DFT results

Compound & Space group & System & lab value & Method & Remark & Result \\
\hline
Sc₃In₂AlN₆ & Pm & neutral missing N atom (V_N) (site 6 of 6), vs. pure elements, 48 atoms/cell & - & WC & doubtful: it includes the strain energy of another functional's geometry & formation energy 1.98 eV \\
trigonal silver subfluoride (011̄1) on top of cubic indium antimonide (110) & - & - & - & r²SCAN+rVV10 & - & shortest distance across 2.12 Å; interface dipole 0.56 eV \\
KTlMnF₆ & P3̄1c & - & - & r²SCAN+U & - & mean electron effective mass 0.92 electron masses \\
Mg₃Cu₂Zn₂P₄ & P3̄m1 & - & - & r²SCAN + spin-orbit coupling & The undoped crystal's own electrons and holes change the coefficient by 10 μV/K or more up to 10²⁰ per cm³ at 300 K, up to 10²⁰ at 600 K and up to 10²⁰ at 900 K, and the second set's often at heavier doping and lower temperature too. Those values, of which some even have their sign reversed, hang on the overlap, and on giving electrons and holes the same relaxation time. r2SCAN can close a real gap. HSE06 gives these bands a gap of 0.13 eV & undoped conductivity over relaxation time (300 K) 14 ×10¹⁸ per Ω m s; undoped conductivity over relaxation time (600 K) 18 ×10¹⁸ per Ω m s; undoped conductivity over relaxation time (900 K) 22 ×10¹⁸ per Ω m s \\
P-6m2 LiPd(0001) on Ibam Ti6Ge5(110) & - & - & - & r²SCAN+rVV10 & - & work of separation 3.21 J/m²; shortest distance across 2.38 Å; contact potential 0.44 eV \\
LiHfPtAl & F4̄3m & - & - & HLE17 & - & hole mass (harmonic mean over directions) 0.538 m_e \\
Mg₂Pd₂AgZn₅ & P4/mbm & - & - & r²SCAN & - & unscreened plasma energy of free electrons 5.78 eV; least unscreened plasma energy over polarisations 5.52 eV; lowest plasmon 11.63 eV; plasmonic quality −ε1/ε2 at 633 nm 1.7; sunlight absorbed by an opaque piece 20 %; daylight through a 10 nm film 30 % \\
Ba2Nb5O9 & P4/mmm & - & - & r²SCAN+DMFT at 600 K, paramagnetic & - & mass enhancement by DMFT 1.15; electronic heat capacity coefficient γ by DMFT, per formula unit 7.4 mJ/(mol K²); largest instantaneous local moment along one axis by DMFT 1.53 μB; paramagnet's largest lasting local moment along one axis by DMFT 0.13 μB; paramagnet's gap by DMFT 0.0 eV \\
SrCu₂Se₂ & I4/mmm & - & - & r²SCAN & - & electron density of states mass 0.45 m_e; effective density of conduction states at 300 K 7.5e+18 per cm³; distance to the next conduction band 0.02 eV; hole mass 1.9 m_e; hole density of states mass 6.7 m_e; effective density of valence states at 300 K 4.4e+20 per cm³ \\
Cs₂PaOCl₅ & I4mm & - & - & r²SCAN+rVV10 & - & density 4.07 g/cm³ \\
Ba₃Mg₂Cu₂P₄ & P3̄m1 & p-type conduction & - & HSE06 + spin-orbit coupling & - & Seebeck coefficient at 600 K (doping 1e+18 per cm³) 527 μV/K; Seebeck coefficient at 600 K (doping 1e+19 per cm³) 335 μV/K; Seebeck coefficient at 600 K (doping 1e+20 per cm³) 141 μV/K; Seebeck coefficient at 600 K (doping 1e+21 per cm³) 49 μV/K \\
calcite-type CrBO₃ & - & - & - & HSE & - & electronic permittivity 4.06; refractive index 2.02; birefringence 0.091; reflectance below the gap 0.113; electronic polarisability 5.23 Å³ per formula unit \\
CdTe & P4₂/mnm & - & CdTe (F-43m): band gap = 1.47 eV (direct) & HSE & - & calculated widest gap near the Fermi level 1.683 eV; calculated gap between filled and empty levels 1.683 eV \\
Hg₂Ge₂AsP₃ & C2 & temperature: 300, mass of: Hg, mass: 24.3 & - & Boltzmann equation in r²SCAN, with Hg's mass set to 24.3 & without scattering by electrons & lattice thermal conductivity along b at 300 K by the Boltzmann equation in r2SCAN, with one element's mass changed 6.41 W/(m K); lattice thermal conductivity along c at 300 K by the Boltzmann equation in r2SCAN, with one element's mass changed 7.01 W/(m K) \\
TiAgZn₆ & P4/mmm & - & - & r²SCAN & - & magnetisation 0.026 T; spin polarisation at Fermi level -10 % \\
FePO₄ & Cmcm & - & - & r²SCAN+U & - & isochoric specific heat at 298 K 0.645 J/(g K) \\